Cd₂SnPbPSb₃ [P1] | hybrid DFT (HSE06) | energy of mixing from Cd2Sn2PSb3 and Cd2Pb2PSb3 in the C2 structure: 0.157 meV/atom